Computed values

* Mg2Sc2Cu3Zn (P-4m2): PET-OMat-S (machine-learned potential) mean atomic volume 17 Å3/atom
* BaMgAg2V2O8 (P-3, #147): HSE06+BSE binding energy E_b of the lowest-energy direct exciton 1.228 eV, lowest bright exciton energy 3.316 eV, n(589 nm) with excitonic effects 2.144